First-principles data

Crystal; Space group; experiment; Theory; Remark; Result
VPd3S4; P-43m, cubic; -; DFT (r2SCAN); elastically unstable; ρ 4.57 g/cm³
ZnCu2O2; P2_12_12_1, orthorhombic; -; DFT (r2SCAN); -; "ρ 5.70 g/cm³; energy relative to competing phases 147 meV atom⁻¹; atomisation energy per atom 3.80 eV/atom"
HfBa2SiO6; Fm-3m, cubic; -; DFT (r2SCAN); -; "ρ 7.72 g/cm³; energy relative to competing phases 167 meV atom⁻¹; atomisation energy per atom 6.49 eV/atom"
NiVGe; P4/nmm, tetragonal; -; DFT (r2SCAN); -; "ρ 7.817 g/cm³; mean nearest-neighbour (NN) spacing 2.400 Å; lattice constant a 3.512 Å; lattice constant c 6.279 Å; average distance from the V site to its 13 nearest neighbors 2.801 Å"
TaCaO3; R3c, rhombohedral; -; DFT (r2SCAN); -; "ρ 7.238 g/cm³; mean nearest-neighbour (NN) spacing 2.092 Å; lattice constant a 5.616 Å; lattice constant c 13.56 Å; average distance from the Ta site to its 6 nearest neighbors 2.021 Å"
Fe2SbAs3; Pm; -; DFT (r2SCAN); -; ρ 7.38 g/cm³
CsCl-type RuSi; -; density 8.5 g/cm³ (β, B2); DFT (r2SCAN); -; "ρ 8.67 g/cm³; atomisation energy per atom 6.13 eV/atom; DOS at EF 0.12 per eV per atom"
L12 Pt3Cu; Pm-3m; -; DFT (r2SCAN); -; "ρ 18.67 g/cm³; energy relative to competing phases -17 meV atom⁻¹; atomisation energy per atom 5.37 eV/atom; DOS at EF 0.79 per eV per atom"